Simulation summary

Formula, Symmetry, System, Functional, Remark, Result
VMg3Se4, P-43m, -, PET-OMat-S (machine-learned potential), -, V/N 29.1 Å^3/atom
Cs2LiPO4, Cmc2_1, -, r²SCAN, -, rigidity modulus 15.1 GPa; Young's modulus of elasticity 39.2 GPa; Poisson's ratio (μ) 0.30; crystallographic density D_x 4.31 g/cm^3; bulk modulus −V(∂P/∂V) 31.5 GPa; A_U 2.0
LaAu3(CN)6·3H2O, P63/mcm, -, r²SCAN+rVV10, without LO-TO splitting, highest optical phonon frequency at Γ 3660 1/cm
1T-VS2, -, Cu in dilute solid solution, r²SCAN+rVV10, it replaces V, solution energy at the solubility limit 1.44 eV; solute misfit volume 0.0 Å³ per solute atom; impurity moment μ_imp -0.4 μB